When Mg3TiO4 (#139) is calculated with r2SCAN+U, the volume of the unit cell is 157.0 Å³ and the number of atoms in the cell is 16.

When CdZnHg2Te4 (#111) is calculated with CHGNet 0.3.0 (machine-learned potential), the volume of the unit cell is 278.8 Å³ and the number of atoms in the cell is 8.

We ran DFT (r2SCAN) on OsGaIn (I4mm) and found that its unit-cell volume is 98.39 Å³ and its number of formula units Z is 2.

When CaEuGd2O5 (#63) is calculated with DFT (PBE), the unit cell volume is 550.1 Å³ and the number of atoms in the cell is 36.